DFT results

P-phase NaNbO3 [Pbcm] was studied in revPBE, where its cell volume (Z = 8) equals 505.6 Å³ and its volume per atom equals 12.64 Å³.
In2GaAl2Sb5 [Cm] was studied in PET-OMAD-S (machine-learned potential), where its cell volume equals 620.9 Å³, its number of atoms in the cell equals 20 and its volume per atom equals 31.05 Å³.
Pb2Si11C [#44] was studied in r2SCAN, where its cell volume (28 atoms) equals 579.5 Å³.
SrAg2Si2 [#139] was studied in r2SCAN, where its cell volume (10 atoms) equals 201.8 Å³ and its volume per atom equals 20.18 Å³.
As16Te3 [#166] was studied in r²SCAN+rVV10, where its cell volume (hexagonal axes) equals 1337 Å³, its number of atoms in the cell equals 57 and its volume per atom equals 23.45 Å³.
Within SevenNet-l3i5 (machine-learned potential), Ba2AgLiTe2F2 [#115] is found to have a cell volume of 204.9 Å³, a number of formula units Z of 1 and a volume per atom of 25.61 Å³.
platinum digermanide [#58] was studied in LDA, where its cell volume (Z = 2) equals 103.6 Å³.
manganese hexafluorotitanate [#225] was studied in LDA, where its cell volume equals 471.5 Å³ and its number of atoms in the cell equals 32.
Ca2HgO2I2 [#12] was studied in r2SCAN, where its cell volume (Z = 2) equals 341.4 Å³ and its volume per atom equals 24.38 Å³.
ZrNb2C3 [#164] was studied in r2SCAN, where its cell volume (6 atoms) equals 70.80 Å³.
Within GFN1-xTB (tight binding), ordered In0.25Al0.75P0.75As0.25 [#8] is found to have a cell volume of 361.2 Å³ and a number of atoms in the cell of 16.
CuSbAs2 [#122] was studied in PBEsol, where its cell volume equals 381.4 Å³, its number of atoms in the cell equals 16 and its volume per atom equals 23.84 Å³.
Within PBE, Cu2MgSiS4 [#164] is found to have a cell volume (Z = 1) of 154.5 Å³ and a volume per atom of 19.32 Å³.
Mg2Ti(CN2)N2 [#194] was studied in r²SCAN+rVV10, where its cell volume (16 atoms) equals 159.0 Å³ and its volume per atom equals 9.940 Å³.
Within r²SCAN+U, 2H-barium cobaltite is found to have a cell volume (Z = 2) of 132.4 Å³ and a volume per atom of 13.24 Å³.
Within PBEsol, Co2ZrSn2 [#139] is found to have a cell volume of 174.6 Å³ and a number of formula units Z of 2.